Compound & Theory & Remark & Result \\
\hline
tetragonal CuInSe2 (110) covered by cubic GaAs (110) & r2SCAN+rVV10 with dielectric-dependent hybrid r2SCAN band edges & this method missed its lab check & E_c(GaAs) - E_c(CuInSe2) 0.73 eV \\
cubic BeSe (110) covered by tetragonal CuAlS2 (110) & hybrid DFT (HSE06) & this method missed its lab check & E_c(CuAlS2) - E_c(BeSe) -0.12 eV \\
cubic ZnSe (110) covered by tetragonal CuGaSe2 (110) & hybrid DFT (HSE06) & this method missed its lab check & E_c(CuGaSe2) - E_c(ZnSe) -0.19 eV \\
cubic ZnS (110) covered by cubic Si (110) & r2SCAN+rVV10 with dielectric-dependent hybrid r2SCAN band edges & this method missed its lab check & E_c(Si) - E_c(ZnS) -0.84 eV \\
cubic GaSb (110) covered by chalcopyrite CuAlTe2 (110) & r2SCAN+rVV10 & this method missed its lab check & E_c(CuAlTe2) - E_c(GaSb) 0.90 eV \\
orthorhombic LaAsTe (100) covered by orthorhombic Sr2Si (001) & r2SCAN+rVV10 with HSE06 band edges & - & E_c(Sr2Si) - E_c(LaAsTe) 0.26 eV \\